| Compound | Space group | Theory | Result |
|---|---|---|---|
| rock-salt LaSb | Fm-3m | PBEsol | unit cell volume 268.3 Å³; number of formula units Z 4 |
| KTl3Cr2V2Cl10F2 | P1 | r²SCAN | unit cell volume (20 atoms) 478.8 Å³ |
| body-centered cubic Ti | - | r²SCAN | unit cell volume 34.46 Å³; number of atoms in the cell 2 |
| Ir2Ni2Pt | I4/mmm | r²SCAN | unit cell volume (10 atoms) 130.7 Å³ |
| La2Zn5Ga3 | P-4m2 | SOGGA | unit cell volume 187.5 Å³; number of formula units Z 1; volume per atom 18.75 Å³ |
| FeSc | Pm-3m | r²SCAN | unit cell volume 34.02 Å³; number of atoms in the cell 2 |
| HfO4W | P4/nmm | PET-OMat-S (machine-learned potential) | unit cell volume 129.7 Å³; number of atoms in the cell 12; volume per atom 10.81 Å³ |
| SSb2Te2 | C2/m | PBE | unit cell volume (20 atoms) 648.6 Å³ |
| CsRh2Te6Y | P-31m | r2SCAN+rVV10 | unit cell volume (Z = 1) 350.5 Å³ |
| Cu2SeTe2Ti | Cmc21 | r²SCAN | unit cell volume (Z = 4) 517.1 Å³ |
| NbSi6TaTi | P2 | SevenNet-l3i5 (machine-learned potential) | unit cell volume (9 atoms) 131.2 Å³ |
| CrNiSe2 | P-3m1 | PET-OMat-S (machine-learned potential) | unit cell volume 66.85 Å³; number of atoms in the cell 4 |
| GaO2Pd | R-3m | MACE-MPA-0 (machine-learned potential) | unit cell volume (hexagonal axes) 144.6 Å³; number of formula units Z 3; volume per atom 12.05 Å³ |
| O4SeZn | P2/c | PBE | unit cell volume 127.1 Å³; number of formula units Z 2 |
| CoV7 | Pm-3 | mBEEF | unit cell volume 102.2 Å³; number of atoms in the cell 8; volume per atom 12.78 Å³ |
| Ba3MnO5 | I4/mcm | r2SCAN+U | unit cell volume (Z = 4) 623.5 Å³; volume per atom 17.32 Å³ |
| C2CaF2K2O6Pb | Pmm2 | rev-vdW-DF2 | unit cell volume 215.9 Å³; number of formula units Z 1 |
| Bi3PTe6 | R3m | rev-vdW-DF2 | unit cell volume (hexagonal axes, 30 atoms) 966.3 Å³; volume per atom 32.21 Å³ |
| CuRu | P-6m2 | PBEsol | unit cell volume (Z = 1) 25.31 Å³ |
| FeSi-type ReSi | - | LDA | unit cell volume (Z = 4) 106.1 Å³ |
| rock-salt CaO | Fm-3m | rev-vdW-DF2 | unit cell volume 112.0 Å³; number of formula units Z 4 |
| GeLi2Zn | F-43m | r2SCAN0 | unit cell volume 225.6 Å³; number of atoms in the cell 16 |
| CuSc2Tc | P4/mmm | r²SCAN | unit cell volume (4 atoms) 67.88 Å³ |
| HfN5Ti2V2 | R3m | r²SCAN | unit cell volume (hexagonal axes) 287.3 Å³; number of atoms in the cell 30 |